Computed values

Task: estimate the r2SCAN+U result for BiMgCoO5 (space group P21/c).
Answer: electron effective mass me* at 4° to [101] 0.68 m_0, me* along b 0.72 m_0 and electron effective mass at 21° from the a axis 0.94 m_0

Task: estimate the r2SCAN+U result for NiAsO₃ (space group P1).
Answer: maximum local magnetic moment 1.71 μ_B, volume magnetization μ0M 0.00 T and min(E_non-FM) − EFM -8 meV per magnetic atom